Simulation summary

Crystal & Space group & System & Method & Remark & Result \\
\hline
Fe$_{2}$TaHf & P4/mmm, no. 123 & - & r2SCAN & - & ΔE$_{f}$ -0.1 eV/atom \\
Sm$_{2}$SiO$_{4}$Se & Pbcm, no. 57 & O 1s core level & HSE06 & - & electron binding energy with the valence band edge E$_{v}$ taken as zero 529.83 eV \\
tusionite (MnSnB$_{2}$O$_{6}$) & - & - & r²SCAN+U & - & largest spin magnetic moment in an atom-centered sphere 4.33 Bohr magnetons \\
Fe$_{2}$BiBa$_{3}$O$_{8}$ & P$\bar{3}$m1, no. 164 & - & r²SCAN+U & - & mean Ba Bader volume 24.5 Å3; mean Bi Bader volume 14.6 Å3; mean Fe Bader volume 9.6 Å3; mean O Bader volume 15.8 Å3 \\
SnThTe$_{3}$ & P2$_{1}$/m, no. 11 & - & HSE06 & - & calculated E$_{g}$ 1.1 eV \\
CuLaTe & P$\bar{6}$m2, no. 187 & - & SG4 & doubtful & mean Fermi speed 3.387 10⁵ m/s \\
C2H9Cl2N5 & P21/c & - & r²SCAN+rVV10 & - & ΔE$_{hull}$ 47 meV per atom; E$_{coh}$ per atom 3.96 eV/atom; mass per unit volume 1.68 g/cm^3 \\
AuCuTl$_{2}$Cl$_{6}$ & I4/mmm, no. 139 & - & r²SCAN+rVV10 & - & ΔE$_{hull}$ 6 meV per atom; E$_{coh}$ per atom 2.94 eV/atom; mass per unit volume 5.91 g/cm^3; ΔH$_{f}$ (incl. SOC) -0.849 eV/atom \\
Al$_{6}$Sr$_{2}$O$_{11}$(001) surface & Pnnm, no. 58 & AlO$_{2}$ (out of AlO$_{4}$) termination above Sr$_{4}$Al$_{2}$O$_{6}$, from the bulk band edges & r2SCAN & - & VBM depth below vacuum 6.0 eV \\
SnIn$_{2}$ZnP$_{4}$ & I$\bar{4}$2m, no. 121 & carbon at the phosphorus position ($\mathrm{C_{P}}$) & DD-RSH-CAM & - & ε(0/-) − E$_{v}$ 0.03 eV; E$_{c}$ − ε(0/-) 1.49 eV \\
ScLiTe$_{2}$ & P$\bar{3}$m1, no. 164 & - & r²SCAN+rVV10 & - & mass per unit volume 4.99 g/cm^3; energy above the convex hull of competing phases -52 meV per atom; E$_{coh}$ per atom 4.11 eV/atom \\
Zn & R-3m & - & r2SCAN & - & Zn 3d electron count per atom (filled states) 10; DOS-weighted average of E − E$_{F}$ over occupied Zn 3d states -7.90 eV \\
Sn$_{5}$Zn$_{3}$Ba$_{2}$ & Ibam, no. 72 & - & r2SCAN & - & ⟨q$_{Bader}$⟩(Ba) 1.28 e; ⟨q$_{Bader}$⟩(Zn) -0.14 e; ⟨q$_{Bader}$⟩(Sn) -0.43 e \\
double perovskite TaLa$_{2}$LiO$_{6}$ & - & - & GW (G₀W₀@r²SCAN) & - & quasi-particle pole strength at the valence band top 0.77; Z factor at the conduction band edge 0.81 \\
ZnVHf$_{2}$ & P4/mmm, no. 123 & - & r²SCAN+SOC & - & magnetocrystalline anisotropy coefficient 5.20 MJ/m³; MCA energy 2.4 meV per magnetic atom \\
Sc$_{2}$O$_{2}$S & P6$_{3}$/mmc, no. 194 & oxygen vacancy ($\mathrm{V_{O}}$) & HSE06 & further charges may be stable & ε(2+/+) − E$_{v}$ 1.67 eV; E$_{c}$ − ε(2+/+) 1.52 eV; ε(+/0) − E$_{v}$ 2.17 eV; E$_{c}$ − ε(+/0) 1.01 eV \\